Computed values

| compound | space group | case | method | volume [Å³/atom] |
|---|---|---|---|---|
| Cu4Mg2HfTiO8 | C2 | - | HSE | 12.0 |
| ZrSnO4 | I41md | - | rigid-ion Morse (force field) | 12.4 |
| PaOBr2 | R3m | - | r2SCAN+rVV10 | 23.6 |
| Hf4Zr2TlPbB10 | P3m1 | - | r²SCAN | 12.4 |
| MnIr2Sn | Fm-3m | - | r²SCAN | 15.6 |
| Pb4SnSe2Te3 | R-3m | +0.75% (0001) biaxial strain | CHGNet 0.3.0 (machine-learned potential) | 32.8 |
| Au2SbI | P2_1/m | - | r2SCAN+rVV10 | 28.5 |
| CdAlB4 | Immm | - | SevenNet-l3i5 (machine-learned potential) | 10.3 |
| C7H3F3O2 | P21/c | - | r2SCAN+rVV10 | 10.0 |
| Co6CuAg | Pmm2 | under 5 GPa pressure | GGA-PBEsol | 11.1 |
| PmAg4Cd | F-43m | - | r²SCAN | 20.3 |
| MgZnTe2 | I-42d | - | r²SCAN | 31.1 |
| PtZn2Cu | Cmmm | - | MS2 | 13.2 |
| Nb2CrSi6 | C222 | - | r²SCAN | 13.8 |
| Zr2RhAu | P4/mmm | - | r²SCAN | 18.7 |
| Ge3SeTe2 | P-3m1 | - | SOGGA | 23.7 |